TiRh6Ge in P4/mmm, tetragonal by DFT (r2SCAN) → bulk modulus B0 248 GPa